1. Pb2O3 (R-3, no. 148): r²SCAN theoretical density 8.61 g/cc, energy relative to competing phases 29 meV per atom, cohesive energy (E_coh) 3.91 eV per atom; vs measured: Pb2O3 (monoclinic, P21/c): density = 10.05 g/cm³
2. Sr2TaMoO6 (P21/c, no. 14): r²SCAN theoretical density 6.99 g/cc, energy relative to competing phases 8 meV per atom, cohesive energy (E_coh) 6.40 eV per atom